When an oxygen–hafnium divacancy in polar orthorhombic hafnium dioxide (Pca21) is calculated with r²SCAN, the metastable transition level above valence band (-1/-2) is 0.68 eV.